Computed values

Pb(NH3)2F2 in C2/m was studied in r2SCAN+rVV10 shifted to the HSE06 gap, where its refractive index extrapolated to infinite wavelength equals 1.65, its electronic contribution to the dielectric constant equals 2.71, its n at 589 nm equals 1.68, its birefringence Δn at long wavelengths equals 0.095, its birefringence at 589 nm equals 0.110 and its Abbe number V_d equals 32. V4OF11 in C2 was studied in r2SCAN+U shifted to the HSE06 gap, where its refractive index extrapolated to infinite wavelength equals 1.85, its electronic contribution to the dielectric constant equals 3.41, its n at 589 nm equals 2.14, its birefringence Δn at long wavelengths equals 0.515, its birefringence at 589 nm equals 0.946 and its threshold energy for direct absorption of 1 per micrometer equals 2.25 eV. Within r2SCAN shifted to the HSE06 gap with spin–orbit coupling, NaPb2InCl6 in No. 146 is found to have a refractive index extrapolated to infinite wavelength of 2.05, an electronic contribution to the dielectric constant of 4.21, a n at 589 nm of 2.16, a birefringence Δn at long wavelengths of 0.010, a birefringence at 589 nm of 0.012 and an Abbe number V_d of 11. Within r2SCAN+rVV10 shifted to the HSE06 gap, Au2Se in No. 224 is found to have a refractive index extrapolated to infinite wavelength of 2.55, an electronic contribution to the dielectric constant of 6.49, a n at 589 nm of 2.72, an Abbe number V_d of 12, a threshold energy for direct absorption of 1 per micrometer of 3.50 eV and a theoretical onset energy in excess of the band gap E_g of 0.60 eV. Within r2SCAN shifted to the HSE06 gap, BaSrGdSbO6 in No. 2 is found to have a refractive index extrapolated to infinite wavelength of 1.93, an electronic contribution to the dielectric constant of 3.71, a n at 589 nm of 1.96, a birefringence Δn at long wavelengths of 0.016, a birefringence at 589 nm of 0.017 and an Abbe number V_d of 44. Within r2SCAN+U shifted to the HSE06 gap, CeCm3(PO4)4 in Cm is found to have a refractive index extrapolated to infinite wavelength of 1.74, an electronic contribution to the dielectric constant of 3.02, a n at 589 nm of 1.75, a birefringence Δn at long wavelengths of 0.068, a birefringence at 589 nm of 0.070 and an Abbe number V_d of 78. Cu2MgTiS4 in No. 121 was studied in r2SCAN shifted to the HSE06 gap, where its refractive index extrapolated to infinite wavelength equals 2.76, its electronic contribution to the dielectric constant equals 7.61, its n at 589 nm equals 3.33, its birefringence Δn at long wavelengths equals 0.241, its birefringence at 589 nm equals 0.523 and its threshold energy for direct absorption of 1 per micrometer equals 2.04 eV. Within r2SCAN+rVV10 shifted to the HSE06 gap, Rb3K5Br8 in R-3m is found to have a refractive index extrapolated to infinite wavelength of 1.61, an electronic contribution to the dielectric constant of 2.58, a n at 589 nm of 1.63, a birefringence Δn at long wavelengths of 0.000, a birefringence at 589 nm of 0.000 and an Abbe number V_d of 39. Within r2SCAN shifted to the HSE06 gap, Ra2YBiO6 in No. 225 is found to have a refractive index extrapolated to infinite wavelength of 2.04, an electronic contribution to the dielectric constant of 4.15, a n at 589 nm of 2.09, an Abbe number V_d of 26, a threshold energy for direct absorption of 1 per micrometer of 3.95 eV and a theoretical onset energy in excess of the band gap E_g of 0.38 eV. CuScSnS3 in No. 63 was studied in r2SCAN shifted to the HSE06 gap, where its refractive index extrapolated to infinite wavelength equals 3.17, its electronic contribution to the dielectric constant equals 10.1, its n at 589 nm equals 3.66, its birefringence Δn at long wavelengths equals 0.083, its birefringence at 589 nm equals 0.102 and its threshold energy for direct absorption of 1 per micrometer equals 2.34 eV. Within r2SCAN shifted to the HSE06 gap, Zn2GeSiN4 in No. 82 is found to have a refractive index extrapolated to infinite wavelength of 2.17, an electronic contribution to the dielectric constant of 4.73, a n at 589 nm of 2.22, a birefringence Δn at long wavelengths of 0.006, a birefringence at 589 nm of 0.005 and an Abbe number V_d of 33. beta-AgVO3 in No. 8 was studied in r2SCAN shifted to the HSE06 gap, where its refractive index extrapolated to infinite wavelength equals 2.45, its electronic contribution to the dielectric constant equals 6.01, its n at 589 nm equals 2.63, its birefringence Δn at long wavelengths equals 0.187, its birefringence at 589 nm equals 0.241 and its Abbe number V_d equals 9.3. Within r2SCAN+rVV10 shifted to the HSE06 gap, Rb2TbYS4 in No. 10 is found to have a refractive index extrapolated to infinite wavelength of 2.15, an electronic contribution to the dielectric constant of 4.61, a n at 589 nm of 2.25, a birefringence Δn at long wavelengths of 0.084, a birefringence at 589 nm of 0.106 and an Abbe number V_d of 15. Sr2HgSbAs in Cmc21 was studied in r2SCAN+rVV10 shifted to the HSE06 gap, where its refractive index extrapolated to infinite wavelength equals 3.55, its electronic contribution to the dielectric constant equals 12.6, its n at 589 nm equals 3.93, its birefringence Δn at long wavelengths equals 0.485, its birefringence at 589 nm equals 0.699 and its threshold energy for direct absorption of 1 per micrometer equals 0.54 eV. Within r2SCAN+rVV10 shifted to the HSE06 gap, C14H17N3O4 in P-1 is found to have a refractive index extrapolated to infinite wavelength of 1.86, an electronic contribution to the dielectric constant of 3.46, a n at 589 nm of 1.98, a birefringence Δn at long wavelengths of 0.610, a birefringence at 589 nm of 0.828 and a threshold energy for direct absorption of 1 per micrometer of 3.13 eV. Within r2SCAN+rVV10 shifted to the HSE06 gap, CsAuPuSe3 in Cmcm is found to have a refractive index extrapolated to infinite wavelength of 3.02, an electronic contribution to the dielectric constant of 9.10, a n at 589 nm of 2.09, a birefringence Δn at long wavelengths of 0.946, a birefringence at 589 nm of 1.282 and a threshold energy for direct absorption of 1 per micrometer of 0.95 eV.